{"formula": "MoGe2O6", "sg": "C2/c", "xc": "SevenNet-l3i5 (machine-learned potential)", "volume of the unit cell [Å³]": 501.7, "number of formula units Z": 4}